{"formula": "monoclinic SbVO4", "sg": "C2, #5", "xc": "PBEsol+U", "conventional cell volume (12 atoms) [Å³]": 194.8}
{"formula": "monoclinic intermetallic CuSn2", "sg": "C2/m, #12", "xc": "PET-MAD-S 1.6 (machine-learned potential)", "conventional cell volume (12 atoms) [Å³]": 247.9}
{"formula": "hexagonal Sc2YAlO6 (scandium yttrium aluminum oxide)", "sg": "P-6m2, #187", "xc": "SevenNet-l3i5+D3(BJ) (machine-learned potential)", "conventional cell volume (Z = 1) [Å³]": 123.6}
{"formula": "hexagonal Ta6GaSi (tantalum gallium silicide)", "sg": "P-6m2, #187", "xc": "LDA", "conventional cell volume [Å³]": 131.4, "number of atoms in the cell": 8}